At the HSE03 level, a Ni5Si2(110) slab (Cccm) (10.0 Å thick) shows an E_vac − EF of 4.82 eV.
At the DFT (r2SCAN) level, Ca8Rh2Ag (Cm) shows a density of electronic states at εF of 0.55 per eV per atom.
According to r2SCAN+D3(BJ), YOBr (R-3m) has a calculated smallest direct gap of 4.710 eV.
According to r2SCAN+rVV10 with HSE06 band edges, Os(0001) on olivine-type BeAl2O4(100) has an Ec − EF at the interface of 5.32 eV.